Calculated properties

Compound; Space group; Theory; Result
Y-Co-Al compound Y2Co3Al; No. 194; r2SCAN; cell volume (12 atoms) 201.1 Å³
Ta-Nb-Ga compound TaNbGa; No. 42; N12; "unit-cell volume 201.7 Å³; number of atoms in the cell 12; volume per atom 16.81 Å³"
CuAu-I GaAlAs2; -; r2SCAN; "volume of the unit cell 91.28 Å³; number of formula units Z 1"
WZrC2 (tungsten zirconium carbide); No. 174; r2SCAN+SOC; cell volume (12 atoms) 146.6 Å³